Simulation summary

According to r2SCAN, TlCoHfS3 (thallium cobalt hafnium sulfide) [P21/m] has an abs(m_spin) on Co (SOC) of 1.72 μ_B.
According to r2SCAN, intermetallic V2NiPt3 [Cmmm] has an abs(m_spin) on V (SOC) of 1.56 μ_B and an abs(m_spin) on Ni (SOC) of 0.40 μ_B.
At the r2SCAN level, Ti2VSbN [Cmcm] shows an abs(m_spin) on V (SOC) of 1.15 μ_B.
According to r2SCAN+rVV10, Cs2CeAcS4 (cesium cerium actinium sulfide) [P2/m] has an abs(m_spin) on Ce (SOC) of 0.99 μ_B and a net μ_spin (SOC) of 0.99 μB per formula unit.
According to r2SCAN, CePaVO6 (cerium protactinium vanadium oxide) [P-31c] has an abs(m_spin) on Ce (SOC) of 0.74 μ_B, an abs(m_spin) on V (SOC) of 0.94 μ_B and a net μ_spin (SOC) of 1.99 μB per formula unit.
At the r2SCAN level, GdOs3O9 (gadolinium osmium oxide) [P21/m] shows an abs(m_spin) on Gd (SOC) of 6.84 μ_B.
According to r2SCAN, Y4CoSb (yttrium cobalt antimonide) [P21/m] has an abs(m_spin) on Co (SOC) of 1.14 μ_B.
According to r2SCAN+rVV10, RbNpSnTe3 [P21/m] has an abs(m_spin) on Np (SOC) of 3.70 μ_B and a net μ_spin (SOC) of 3.88 μB per formula unit.
At the r2SCAN+rVV10 level, Cs2SrPaSe4 (cesium strontium protactinium selenide) [P2/m] shows an abs(m_spin) on Pa (SOC) of 0.90 μ_B.
At the r2SCAN level, ZrTi6Sn6 [P6/mmm] shows an abs(m_spin) on Ti (SOC) of 0.73 μ_B.
According to r2SCAN, intermetallic Hf6Zr2Fe [P-62m] has an abs(m_spin) on Fe (SOC) of 1.13 μ_B.
According to r2SCAN+rVV10, Tl2PbPuBr8 [P2/m] has an abs(m_spin) on Pu (SOC) of 3.84 μ_B.
According to r2SCAN, Cm4TiO4Se4 [C2/m] has a size of the spin moment μ_S per curium atom with spin-orbit interaction included of 6.16 μ_B.
According to r2SCAN, Na5Cm4Si4O17 [I-4] has a size of the spin moment μ_S per curium atom with spin-orbit interaction included of 6.06 μ_B and a net μ_spin (SOC) of 26.30 μB per formula unit.
At the r2SCAN+rVV10 level, RbTl2CeI8 (rubidium thallium cerium iodide) [P-1] shows an abs(m_spin) on Ce (SOC) of 0.34 μ_B and a net μ_spin (SOC) of 0.25 μB per formula unit.
According to r2SCAN, Ba2CuIrO6 (barium copper iridium oxide) [I4/mmm] has an abs(m_spin) on Cu (SOC) of 0.64 μ_B, an abs(m_spin) on Ir (SOC) of 1.02 μ_B and an abs(m_spin) on O (SOC) of 0.18 μ_B.
According to r2SCAN+U, Pb3Fe2(PO4)4 [P21/c] has an abs(m_spin) on Fe (SOC) of 4.07 μ_B.
At the r2SCAN+U level, BaMgWF7 [P21/c] shows an abs(m_spin) on W (SOC) of 1.45 μ_B.
According to r2SCAN, Fe2Co2NiIrGa2 [P-4m2] has an abs(m_spin) on Fe (SOC) of 3.18 μ_B, an abs(m_spin) on Co (SOC) of 1.73 μ_B, an abs(m_spin) on Ni (SOC) of 0.69 μ_B, an abs(m_spin) on Ir (SOC) of 0.48 μ_B and a net μ_spin (SOC) of 10.59 μB per formula unit.
According to r2SCAN+rVV10, Rb2ScU2S6 (rubidium scandium uranium sulfide) [C2/m] has an abs(m_spin) on U (SOC) of 2.08 μ_B and a net μ_spin (SOC) of 4.76 μB per formula unit.
According to r2SCAN, intermetallic Fe3Rh2Ir6 [P-1] has an abs(m_spin) on Fe (SOC) of 3.17 μ_B.
According to r2SCAN, TlHg2PdF8 (thallium mercury palladium fluoride) [P-1] has an abs(m_spin) on Pd (SOC) of 0.62 μ_B.
At the r2SCAN level, CrPd12Sb3 (chromium palladium antimonide) [P4/mmm] shows an abs(m_spin) on Cr (SOC) of 3.59 μ_B.
At the r2SCAN level, intermetallic Ti6PdAu [Pm-3] shows an abs(m_spin) on Ti (SOC) of 0.32 μ_B.